First-principles data

compound, symmetry, functional, unscreened plasma frequency [eV], rms electron group velocity at EF [×10⁵ m/s], ρ0λ product [×10⁻¹⁶ Ω m²], lowest Drude plasma frequency [eV], Drude plasma energy (maximum over directions) [eV], ρλ along the most favorable axis [×10⁻¹⁶ Ω m²]
trigonal Ga2Pd2ScBa, No. 164, r2SCAN, 3.72, 4.06, 16.1, 2.25, 4.27, 13.0
ThMgPd2Ge2, P-3m1, r2SCAN, 4.76, 5.64, 13.3, 4.75, 4.76, 13.3
trigonal Os2DyK3O9, No. 164, r2SCAN, 2.75, 3.71, 24.7, 1.06, 3.29, 17.4
La2Mg12Ag5, R-3m, r2SCAN, 3.40, 4.40, 20.0, 3.19, 3.78, 16.5